Simulation summary

Q: What does GGA-PBE give for MnCd₃S₄ (Amm2)?
A: The unit cell volume is 400.2 Å³, the number of formula units Z is 2 and the volume per atom is 25.01 Å³.

Q: What does EAM (force field) give for AlPt₂Ti (P4/mmm) (remark: doubtful: it relaxed to a cell whose proportions differ from the given one's by over 8%)?
A: The unit cell volume is 62.25 Å³, the number of formula units Z is 1 and the volume per atom is 15.56 Å³.

Q: What does MACE-MPA-0 (machine-learned potential) give for MnMg₄Se₂Te₃ (Imm2) (remark: not the ground state)?
A: The unit cell volume is 620.5 Å³, the number of formula units Z is 2 and the volume per atom is 31.02 Å³.

Task: estimate the r²SCAN result for ordered Ta₀.₅Nb₀.₅ (Pm-3m).
Answer: unit cell volume 36.06 Å³, number of atoms in the cell 2 and volume per atom 18.03 Å³